Simulation summary

rhombohedral bismuth, (02$\bar{2}$1) facet
functional: r2SCAN+rVV10
surface energy: 0.43 J m-2
experiment: Bi (phase not stated): mean surface energy 0.55 J/m² (523 K)

film of NdTe (100) on cubic CdSe (110)
functional: r2SCAN+rVV10
shortest interatomic distance across the interface: 2.94 Å
interface dipole potential step ΔV: -1.19 eV